Computed values

[DFT (r2SCAN)] Ti4BN2 [Cmcm]: permittivity at 633 nm (ε1) = 0.52, permittivity at 633 nm (ε2) = 16
[DFT (r2SCAN)] Ag5ZnAl6 [C2/m]: permittivity at 633 nm (ε1) = -18, permittivity at 633 nm (ε2) = 19
[DFT (r2SCAN)] Al5 Sc2 Zr1 [I4/mmm, #139]: permittivity at 633 nm (ε1) = -0.15, permittivity at 633 nm (ε2) = 32
[DFT (r2SCAN)] In3 La2 Pd4 [Cmce, #64]: permittivity at 633 nm (ε1) = -4.7, permittivity at 633 nm (ε2) = 16
[DFT (r2SCAN)] Cu2 Zr1 [P6/mmm, #191]: permittivity at 633 nm (ε1) = -17, permittivity at 633 nm (ε2) = 28
[DFT (r2SCAN)] ordered IrGa₀.₂Al₀.₈ [P4/mmm, #123]: permittivity at 633 nm (ε1) = 2.2, permittivity at 633 nm (ε2) = 15
[DFT (r2SCAN)] YPd9Ga2 [P4/mmm]: permittivity at 633 nm (ε1) = 1.2, permittivity at 633 nm (ε2) = 23
[DFT (r2SCAN)] Co5 Ti4 W1 [P4/mmm, #123]: permittivity at 633 nm (ε1) = 13, permittivity at 633 nm (ε2) = 21
[DFT (r2SCAN)] Ag4Au4In3 [Immm]: permittivity at 633 nm (ε1) = -20, permittivity at 633 nm (ε2) = 7.9
[DFT (r2SCAN)] Cu1 Ir1 Mg1 Ti1 [F4̄3m, #216]: permittivity at 633 nm (ε1) = 2.3, permittivity at 633 nm (ε2) = 21
[DFT (r2SCAN)] Bi3 Pd4 [I4/mmm, #139]: permittivity at 633 nm (ε1) = -12, permittivity at 633 nm (ε2) = 21
[DFT (r2SCAN)] In2 Pt1 Sr1 [Cmcm, #63]: permittivity at 633 nm (ε1) = -1.5, permittivity at 633 nm (ε2) = 15
[r²SCAN+rVV10] As1 Se1 Si2 Th4 [I4/mmm, #139]: permittivity at 633 nm (ε1) = 5.6, permittivity at 633 nm (ε2) = 12
[DFT (r2SCAN)] Ba4SrBi3O12 [Im-3m]: permittivity at 633 nm (ε1) = 4.6, permittivity at 633 nm (ε2) = 0.30
[DFT (r2SCAN)] B2 Ir3 [Fdd2, #43]: permittivity at 633 nm (ε1) = -0.54, permittivity at 633 nm (ε2) = 22
[DFT (r2SCAN)] Ag1 Mg2 Zn16 [R3m, #160]: permittivity at 633 nm (ε1) = -24, permittivity at 633 nm (ε2) = 34
[DFT (r2SCAN)] Au4 In1 La2 Si3 [P4̄m2, #115]: permittivity at 633 nm (ε1) = 5.4, permittivity at 633 nm (ε2) = 22
[DFT (r2SCAN)] Ni5 Sc1 [F4̄3m, #216]: permittivity at 633 nm (ε1) = -10, permittivity at 633 nm (ε2) = 24
[DFT (r2SCAN)] CaPdCuZn [R3m]: permittivity at 633 nm (ε1) = -6.3, permittivity at 633 nm (ε2) = 4.1
[DFT (r2SCAN)] Ni2 Sc2 Zn3 [C2/m, #12]: permittivity at 633 nm (ε1) = -7.0, permittivity at 633 nm (ε2) = 18
[DFT (r2SCAN)] ScAgZn14 [Amm2]: permittivity at 633 nm (ε1) = -19, permittivity at 633 nm (ε2) = 31
[DFT (r2SCAN)] Ac2 Ba1 Tl3 [P4/mmm, #123]: permittivity at 633 nm (ε1) = -12, permittivity at 633 nm (ε2) = 20
[DFT (r2SCAN)] Co3 Cu3 Se8 [R3̄m, #166]: permittivity at 633 nm (ε1) = 4.9, permittivity at 633 nm (ε2) = 16
[DFT (r2SCAN)] Ag1 Pt1 Rh1 Sn1 [F4̄3m, #216]: permittivity at 633 nm (ε1) = -3.4, permittivity at 633 nm (ε2) = 14